HISS predicts that Zn7CaO8 (P3m1, No. 156) has a calculated HISS band gap of 3.70 eV.